crystal; space group; method; lowest photon energy with direct absorption coefficient α_dir ≥ 1 μm⁻¹ [eV]; computed E_onset − Eg [eV]; lowest photon energy with direct absorption coefficient α_dir ≥ 10 μm⁻¹ [eV]; α_direct at λ = 589 nm [per μm]; photovoltaic efficiency limit of a 0.5 μm film from direct optical transitions [%]
RbNpCl5; C2/c; r²SCAN+rVV10 shifted to the HSE06 gap; 3.73; 0.48; 4.57; 0.00; 0.7
BaCa2Ti2O7; I4/mmm; r²SCAN shifted to the HSE06 gap; 4.14; 0.89; 4.41; 0.00; 0.4
hexagonal yttrium phosphate; -; r²SCAN shifted to the HSE06 gap; 7.73; 0.47; 7.82; 0.00; 0.0
K₂Hg(NO₃)₂; No. 12; r²SCAN shifted to the HSE06 gap; 4.34; 0.29; 4.38; 0.00; 0.0
K3LiRhO4; C2/c; r²SCAN shifted to the HSE06 gap; 2.86; 0.08; 3.08; 0.00; 5.0